Q: What does r²SCAN+rVV10 give for HfP2S8 in C2/m?
A: The electrons per atom (filled shells, Hf 5d) is 2.5, the electrons per atom (filled shells, P 3p) is 2.8, the electrons per atom (filled shells, S 3p) is 4.4 and the band centre from the valence band top (filled shells, S 3p) is -3.10 eV.

Task: estimate the DFT (r2SCAN) result for magnesium titanium sulfide (MgTi4S8) in C2/m, No. 12.
Answer: electrons per atom (filled shells, Ti 3d) 2.7, band centre from the Fermi level (filled shells, Ti 3d) -3.54 eV, electrons per atom (filled shells, S 3p) 4.7 and band centre from the Fermi level (filled shells, S 3p) -3.77 eV

Task: estimate the DFT (r2SCAN) result for EuYNi2Ge4 in Amm2.
Answer: electrons per atom (filled shells, Eu 5d) 2.0, band centre from the Fermi level (filled shells, Eu 5d) -3.49 eV, electrons per atom (filled shells, Eu 4f) 6.7, band centre from the Fermi level (filled shells, Eu 4f) -0.42 eV, electrons per atom (filled shells, Y 4d) 2.1 and band centre from the Fermi level (filled shells, Y 4d) -2.74 eV

Task: estimate the r²SCAN+rVV10 result for lead thorium fluoride (Pb2ThF8) in C2/m, No. 12.
Answer: electrons per atom (filled shells, Th 5f) 0.6, band centre from the valence band top (filled shells, Th 5f) -2.78 eV, electrons per atom (filled shells, F 2p) 5.5 and band centre from the valence band top (filled shells, F 2p) -2.59 eV

Task: estimate the DFT (r2SCAN) result for intermetallic TiIrPdGa in I-4m2, No. 119.
Answer: electrons per atom (filled shells, Ti 3d) 2.8, band centre from the Fermi level (filled shells, Ti 3d) -2.79 eV, electrons per atom (filled shells, Ir 5d) 8.0, band centre from the Fermi level (filled shells, Ir 5d) -3.37 eV, electrons per atom (filled shells, Pd 4d) 9.2 and band centre from the Fermi level (filled shells, Pd 4d) -4.25 eV

Task: estimate the DFT (r2SCAN) result for intermetallic La3CuSn2 in Pnma, No. 62.
Answer: electrons per atom (filled shells, Sn 5s) 1.4, band centre from the Fermi level (filled shells, Sn 5s) -7.23 eV, electrons per atom (filled shells, Sn 5p) 3.1 and band centre from the Fermi level (filled shells, Sn 5p) -1.74 eV

Q: What does DFT (r2SCAN) give for sodium barium gallium sulfide (NaBaGaS3) in Pnma, No. 62?
A: The electrons per atom (filled shells, Ba 5p) is 6.0, the band centre from the valence band top (filled shells, Ba 5p) is -12.02 eV, the electrons per atom (filled shells, Ga 4s) is 0.9, the band centre from the valence band top (filled shells, Ga 4s) is -7.34 eV, the electrons per atom (filled shells, Ga 4p) is 1.8 and the electrons per atom (filled shells, S 3p) is 5.0.

Task: estimate the DFT (r2SCAN) result for strontium iridium germanide (Sr3Ir4Ge4) in I-43m, No. 217.
Answer: electrons per atom (filled shells, Ir 5d) 8.2, band centre from the Fermi level (filled shells, Ir 5d) -2.87 eV, electrons per atom (filled shells, Ge 4s) 1.5, band centre from the Fermi level (filled shells, Ge 4s) -9.10 eV, electrons per atom (filled shells, Ge 4p) 3.1 and band centre from the Fermi level (filled shells, Ge 4p) -3.33 eV

Task: estimate the DFT (r2SCAN) result for barium copper gold germanide (BaCuAuGe2) in I-4m2, No. 119.
Answer: electrons per atom (filled shells, Ba 5p) 6.0, band centre from the Fermi level (filled shells, Ba 5p) -13.22 eV, electrons per atom (filled shells, Cu 3d) 9.8, band centre from the Fermi level (filled shells, Cu 3d) -2.84 eV, electrons per atom (filled shells, Au 5d) 9.6 and band centre from the Fermi level (filled shells, Au 5d) -5.00 eV

Task: estimate the DFT (r2SCAN) result for intermetallic Cu6AuZn in P-6m2, No. 187.
Answer: electrons per atom (filled shells, Cu 3d) 9.8, band centre from the Fermi level (filled shells, Cu 3d) -2.92 eV, electrons per atom (filled shells, Au 5d) 9.7, band centre from the Fermi level (filled shells, Au 5d) -5.27 eV, electrons per atom (filled shells, Zn 3d) 10 and band centre from the Fermi level (filled shells, Zn 3d) -7.58 eV

Task: estimate the DFT (r2SCAN) result for lanthanum bismuth fluoride (La2BiF11) in Ibam, No. 72.
Answer: electrons per atom (filled shells, Bi 6p) 0.8, band centre from the valence band top (filled shells, Bi 6p) -4.10 eV, electrons per atom (filled shells, F 2p) 5.5 and band centre from the valence band top (filled shells, F 2p) -1.55 eV

Q: What does r²SCAN+rVV10 give for C26H8F2N4S4 in P-1, No. 2?
A: The electrons per atom (filled shells, C 2p) is 2.6, the band centre from the valence band top (filled shells, C 2p) is -5.53 eV, the electrons per atom (filled shells, H 1s) is 0.7, the band centre from the valence band top (filled shells, H 1s) is -6.68 eV, the electrons per atom (filled shells, N 2p) is 3.5 and the band centre from the valence band top (filled shells, N 2p) is -4.04 eV.

Task: estimate the DFT (r2SCAN) result for tantalum arsenide (Ta3As) in C2/c, No. 15.
Answer: electrons per atom (filled shells, Ta 5d) 4.1, band centre from the Fermi level (filled shells, Ta 5d) -2.48 eV, electrons per atom (filled shells, As 4s) 1.4, band centre from the Fermi level (filled shells, As 4s) -13.10 eV, electrons per atom (filled shells, As 4p) 3.6 and band centre from the Fermi level (filled shells, As 4p) -5.42 eV

Task: estimate the DFT (r2SCAN) result for Y2Mg2Pd3 in C2/m.
Answer: electrons per atom (filled shells, Y 4d) 2.1, band centre from the Fermi level (filled shells, Y 4d) -2.24 eV, electrons per atom (filled shells, Pd 4d) 9.4 and band centre from the Fermi level (filled shells, Pd 4d) -3.31 eV

Q: What does r²SCAN+U give for BaCuCo2F8 in P-1?
A: The electrons per atom (filled shells, Ba 5p) is 5.9, the band centre from the valence band top (filled shells, Ba 5p) is -10.74 eV, the electrons per atom (filled shells, Cu 3d) is 9.1, the band centre from the valence band top (filled shells, Cu 3d) is -1.84 eV, the electrons per atom (filled shells, Co 3d) is 7.1 and the band centre from the valence band top (filled shells, Co 3d) is -2.41 eV.

Q: What does r²SCAN+rVV10 give for La5S7 in C2/m?
A: The electrons per atom (filled shells, La 5d) is 1.8, the electrons per atom (filled shells, La 4f) is 0.2, the band centre from the Fermi level (filled shells, La 4f) is -3.32 eV, the electrons per atom (filled shells, S 3p) is 4.6 and the band centre from the Fermi level (filled shells, S 3p) is -3.86 eV.